Calculated properties

Na$_{2}$OsF$_{7}$ in Fd$\bar{3}$m was studied in r²SCAN+rVV10, where its net magnetic moment μ equals 0.00 μ_B/atom.
Within the study of a defect (r²SCAN, against HSE06's band edges, with one trapped carrier's self-interaction removed), indium on the germanium site in HfGeO$_{4}$ in I4$_{1}$/a is found to have a mid-gap defect formation energy in the most favourable chemical-potential limit of 0.58 eV.